Compound  Symmetry  Method  Result
YbCrSb  P4/nmm  r2SCAN+rVV10  unit cell volume 139.7 Å³; number of formula units Z 2
SnGe3Si8  #5  PET-OMAD-S (machine-learned potential)  unit cell volume (Z = 2) 519.4 Å³